Calculated properties

compound; space group; system; functional; vt (polycrystal) [km s⁻¹]; Debye temperature from elastic constants [K]
AlCu2Se4Tl; Ama2, No. 40; -; MACE-MPA-0 (machine-learned potential); 1.701; 196.1
ordered SrSi0.5Ge0.5O3; Pmma, No. 51; m/n superlattice, m = 2, n = 2; GGA-PBEsol; 4.867; 733.9
Hg4NiRh; I4/mmm, No. 139; -; GGA-PBEsol; 1.821; 223.4
Al4NP3; P-4m2; -; SG4; 4.358; 561.5
Cd3Sn; Pm-3m, No. 221; -; r²SCAN; 0.776; 92.06
Ca5S6Sr; C2/m, No. 12; -; GGA-PBEsol; 3.736; 432.7
Ba3Pt2AuAs3; R32; -; HSE; 1.847; 206.2